* Ag2BaS4V [No. 23]: DFT-r2SCAN nearest neighbours (V–S) 2.23 Å, nearest neighbours (Ag–S) 2.47 Å, nearest neighbours (Ba–S) 3.29 Å
* Ge6Ru7U4 [No. 229]: DFT-r2SCAN states at Fermi level with spin-orbit coupling 1.05 per eV per atom